First-principles data

formula; space group; theory; Eg^dir (evGW₀) [eV]
La6YBiO12; R-3; evGW0 from r²SCAN; 5.23
orthorhombic Al₂Te₂Se; Imm2, No. 44; evGW0 from r²SCAN; 3.36